## magnesium cadmium zinc selenide MgCd2ZnSe4 (space group Pm, monoclinic)
optB88-vdW results
conventional cell volume: 217.6 Å³
number of formula units Z: 1
volume per atom: 27.20 Å³